Calculations on Cs2CrO4 [Pnma] with HSEsol yield a computed lowest direct bandgap of 4.83 eV.

Calculations on alpha-Mg2SiO4 with DFT-r2SCAN yield a computed E_gap of 5.66 eV. Experiment gives it a band gap of 8.7 eV (forsterite, 300 K, normal-incidence specular reflectance).

With PBEsol+SOC, we obtain for LiZn2GaO4 [I-42m] a reciprocal of the direction-averaged inverse hole effective mass of 0.889 mₑ.

With DFT-r2SCAN, we obtain for tetragonal Cr5Os [P4/mmm, No. 123] an imaginary part of the interband dielectric function at 0.5 eV of 44, an imaginary part of the interband dielectric function at 0.75 eV of 25, an imaginary part of the interband dielectric function at 1 eV of 23, an imaginary part of the interband dielectric function at 1.25 eV of 23, an imaginary part of the interband dielectric function at 1.5 eV of 23 and an imaginary part of the interband dielectric function at 2 eV of 34.

With DFT-r2SCAN, we obtain for tetragonal Sc4Au5Al [P4/mmm, No. 123] a ρλ product along the least favorable axis of 15.4 ×10⁻¹⁶ Ω m².

With r2SCAN+rVV10 with dielectric-dependent hybrid r2SCAN band edges, we obtain for the F-43m InP(100)/I-42d MgSiAs2(001) interface, lattice match 2 (remark: not checked against measurements) a valence band offset (InP relative to MgSiAs2) of -0.05 eV and a conduction band offset (InP relative to MgSiAs2) of -0.49 eV.

Calculations on orthorhombic CsAgNiF5 [Imma, No. 74] with r2SCAN+U yield a F 2p electron count per atom (filled states) of 5.7 and an occupied F 2p band center relative to the valence band maximum of -3.13 eV.

Calculations on BaSrAuGe2Si [Fmmm] with DFT-r2SCAN yield a CIELAB lightness of 72, a color coordinate a* of -2, a b* of 4 and a C*ab of 5.